Q: What does DFT (r2SCAN) give for cubic Cu6In2N in Fm-3m?
A: The volume of the unit cell is 475.5 Å³ and the number of formula units Z is 4.

Q: What does SevenNet-l3i5 (machine-learned potential) give for tetragonal CoCu2 in I4/mmm?
A: The conventional cell volume (6 atoms) is 69.64 Å³ and the volume per atom is 11.61 Å³.

Q: What does SevenNet-0+D3(BJ) (machine-learned potential) give for orthorhombic Ba2BiNbO6 in Amm2?
A: The volume of the unit cell is 337.8 Å³ and the number of formula units Z is 2.

Task: estimate the DFT (PBEsol) result for monoclinic ZrTiTa4Si12 in P2.
Answer: cell volume 260.8 Å³ and number of atoms in the cell 18

Q: What does MACE-MPA-0 (machine-learned potential) give for galena (PbS)?
A: The cell volume is 218.1 Å³ and the number of atoms in the cell is 8.

Q: What does PET-MAD-S 1.6 (machine-learned potential) give for tetragonal BeAg2SnSe4 in I-4?
A: The unit cell volume (16 atoms) is 392.6 Å³.

Q: What does SevenNet-l3i5 (machine-learned potential) give for ThOs2B2 in Fddd?
A: The volume of the conventional unit cell (Z = 8) is 612.9 Å³.

Task: estimate the hybrid DFT (HSE06) result for cubic perovskite KMnF3 in Pm-3m.
Answer: conventional cell volume 74.55 Å³ and number of atoms in the cell 5

Q: What does HSE06+D3 give for orthorhombic Pb23CdO24 in Amm2?
A: The conventional cell volume (Z = 2) is 1829 Å³.

Q: What does DFT (PBEsol) give for tetragonal WPt4 in I4/m?
A: The volume of the unit cell (Z = 2) is 150.0 Å³ and the volume per atom is 15.00 Å³.

Task: estimate the DFT (PBE) result for B1 CdSe.
Answer: volume of the unit cell 188.8 Å³ and number of atoms in the cell 8

Task: estimate the DFT (r2SCAN) result for YIrGaAl4 in P4/mmm.
Answer: conventional cell volume 125.9 Å³, number of atoms in the cell 7 and volume per atom 17.98 Å³

Q: What does PET-MAD-S 1.6 (machine-learned potential) give for Hg4SeS3 in P-43m?
A: The unit cell volume is 216.2 Å³ and the number of formula units Z is 1.

Task: estimate the DFT (r2SCAN) result for hexagonal Pt3PbBi4 in P6_3/mmc.
Answer: unit-cell volume (16 atoms) 453.4 Å³

Q: What does DFT (r2SCAN) give for orthorhombic La3Mg4Si4 in Immm?
A: The volume of the conventional unit cell is 518.5 Å³ and the number of atoms in the cell is 22.

Task: estimate the PET-OMat-S (machine-learned potential) result for Ni3PtCu12 in Im-3m.
Answer: conventional cell volume (Z = 2) 379.2 Å³

Task: estimate the DFT (r2SCAN) result for tetragonal ZrTi3Ge2 in I4mm.
Answer: volume of the unit cell 208.4 Å³, number of formula units Z 2 and volume per atom 17.37 Å³

Task: estimate the DFT (r2SCAN) result for monoclinic Fe5O7 in C2/m.
Answer: cell volume V (24 atoms) 228.0 Å³ and volume per atom 9.500 Å³

Task: estimate the DFT (PBEsol) result for hexagonal MoCu2 in P6/mmm.
Answer: volume of the unit cell 37.78 Å³ and number of atoms in the cell 3

Task: estimate the PET-MAD-S 1.6 (machine-learned potential) result for MgCd2S3 in P-3m1.
Answer: cell volume 116.3 Å³, number of atoms in the cell 6 and volume per atom 19.39 Å³

Task: estimate the r2SCAN+U result for monoclinic Ti2TaO6 in C2/m.
Answer: conventional cell volume 192.6 Å³ and number of atoms in the cell 18

Task: estimate the PET-OMAD-S (machine-learned potential) result for C15 HfNi2 in Fd-3m.
Answer: cell volume V (24 atoms) 320.2 Å³ and volume per atom 13.34 Å³

Q: What does DFT (r2SCAN) give for orthorhombic BaZnCl4 in Pnna?
A: The cell volume is 691.4 Å³ and the number of formula units Z is 4.

Q: What does DFT (PBEsol) give for rhombohedral Hg4SeTe3 in R-3m?
A: The cell volume (hexagonal axes, 24 atoms) is 622.8 Å³.